DFT results

crystal & space group & system & theory & remark & result & experimental value \\
\hline
V$_{6}$MoRh & Cmmm & - & r²SCAN & - & single-crystal elastic constant C44 112 GPa; single-crystal elastic constant C55 59.9 GPa; single-crystal elastic constant C66 44.2 GPa & - \\
Zr$_{2}$NH$_{2}$ & P$\bar{3}$m1 & - & r²SCAN & - & worst-axis ρ$_{0λ}$ 10.5 ×10⁻¹⁶ Ω m² & - \\
Bi$_{2}$In$_{3}$GaS$_{9}$ & P2$_{1}$/m & nonmagnetic calculation & r2SCAN+rVV10 & - & E$_{f}$ -0.68 eV atom⁻¹ & - \\
TiCrPd$_{14}$ & P4/mmm & - & r²SCAN & - & net magnetization 0.00 μB/atom & - \\
SrBO2(OH) & P21/c & - & r²SCAN & - & electron effective mass 0.52 mₑ & - \\
AcZn$_{2}$PAs$_{3}$N & Cm & - & PET-OMat-S (machine-learned potential) & doubtful: the cell and its end members may not have kept one structure & mixing enthalpy with respect to I$\bar{4}$2m AcZn$_{2}$PN$_{4}$ and I$\bar{4}$2m AcZn$_{2}$PAs$_{4}$ 45.97 meV atom⁻¹ & - \\
Fd-3m TiW(111) [bcc (111)] on Pnma HfSi(001) & - & - & r2SCAN+rVV10 & - & W$_{sep}$ 3.63 J m⁻²; shortest distance across the interface 2.52 Å; contact potential -0.52 eV & - \\
MgCl$_{2}$(0001) with a RbHoS$_{2}$(10$\bar{1}$4) overlayer & - & - & r2SCAN+rVV10 & - & W$_{sep}$ 0.20 J m⁻²; shortest distance across the interface 3.39 Å; interface dipole 0.12 eV & - \\
InGaO$_{3}$ & R$\bar{3}$ & H interstitial defect & r2SCAN with HSE06 band edges & - & (1+/0) thermodynamic transition level above the valence band edge 3.40 eV; (1+/0) thermodynamic transition level below the conduction band edge 0.02 eV & - \\
ZrNiCuAl & P$\bar{3}$m1 & - & r²SCAN & - & Ni–Al nearest-neighbor distance 2.48 Å; Cu–Al nearest-neighbor distance 2.49 Å; Zr–Ni nearest-neighbor distance 2.60 Å & - \\
HoAl$_{3}$ & R$\bar{3}$m & - & r²SCAN & - & DOS at the Fermi level 0.27 per eV per atom & - \\
C$_{5}$H$_{4}$O$_{2}$N$_{4}$ & P$\bar{1}$ & - & r2SCAN+rVV10 shifted to the HSE06 gap & - & static index of refraction (electronic only) 1.80; ε$_{inf}$ 3.23; refractive index at 589 nm 1.84; zero-frequency electronic birefringence Δn(0) 0.507; birefringence Δn at 589 nm 0.562; Abbe number 26 & - \\
Cs$_{2}$NaCmAt$_{6}$ & Fm$\bar{3}$m & - & r2SCAN+rVV10 & - & principal EFG component V$_{zz}$ at the Cs site 0.00 ×10²¹ V/m²; principal EFG component V$_{zz}$ at the Na site 0.00 ×10²¹ V/m²; principal EFG component V$_{zz}$ at the At site 25.7 ×10²¹ V/m²; At-site field-gradient asymmetry parameter 0.00 & - \\
VAu2 on ZnO(10-10) & - & - & r2SCAN with HSE06 band edges & this method failed its lab check & φ$_{Bn}$ -0.14 eV; φ$_{Bp}$ 2.64 eV & - \\
W2IrB2 & P4/mbm & - & r²SCAN & - & modulus of rigidity (G) 212 GPa; tensile modulus 532 GPa; Poisson's ratio ν 0.25; ρ 17.1 g/cc; hydrostatic bulk modulus 357 GPa; universal elastic anisotropy index 0.11 & - \\
Ga$_{0.6875}$Al$_{0.3125}$As/In$_{0.1875}$Ga$_{0.8125}$As$_{0.375}$P$_{0.625}$ heterojunction on GaAs(001) & - & - & HSE06 with spin–orbit coupling & - & conduction band offset (second layer relative to the first layer) -0.0844 eV; valence band offset (first layer relative to the second layer) 0.0554 eV; computed band gap of the first layer 1.72 eV; computed band gap of the second layer 1.69 eV & - \\
Ga$_{3}$AsSe$_{3}$ & Cm & - & GW (G0W0@r2SCAN) & - & computed E$_{gap}$ 1.62 eV & Ga2.25As0.75Se2.25 (alloy, sphalerite, F-43m): band gap = 1.7 eV (conductivity and Hall vs temperature) \\
HfO$_{6}$SnZr & #107 & - & GGA-PBEsol & - & electron effective mass 0.30 mₑ & - \\
Tl2PbZrSe4 & C2/c & - & r2SCAN+rVV10 & - & K$_{0}$ 44 GPa & - \\
SrSiP$_{2}$ & I$\bar{4}$2d & negative charge carriers (e⁻) & HSE06 with spin–orbit coupling & - & Seebeck coefficient S at T = 600 K and doping concentration 1e+18 cm⁻³ -698 μV/K; Seebeck coefficient S at T = 600 K and doping concentration 1e+19 cm⁻³ -500 μV/K; Seebeck coefficient S at T = 600 K and doping concentration 1e+20 cm⁻³ -308 μV/K; Seebeck coefficient S at T = 600 K and doping concentration 1e+21 cm⁻³ -134 μV/K & - \\
NiFe$_{5}$O$_{8}$(10$\bar{1}$1) & R$\bar{3}$m & a half layer of Fe termination above Fe and 4 O & r²SCAN & - & average surface stress (f$_{xx}$ + f$_{yy}$)/2 (positive in tension) -2.0 N/m & - \\
MgIn2GeN4 & I-42m & Ge 3d5/2 core level & HSE & - & core-level binding energy referenced to the VBM 28.29 eV & - \\
jokokuite (MnSO$_{4}$·5H$_{2}$O) & - & - & HSE & - & maximum absolute local magnetic moment on Mn (atomic-sphere integration) 4.28 μ_B & - \\
CoPTe(001) & P2$_{1}$3 & slab thickness = 11.5 Å & r²SCAN & - & nearest-neighbor distance averaged over all atoms 2.315 Å; z$_{max}$ − z$_{min}$ of the slab's atomic positions 10.36 Å; min. internuclear distance 2.151 Å & - \\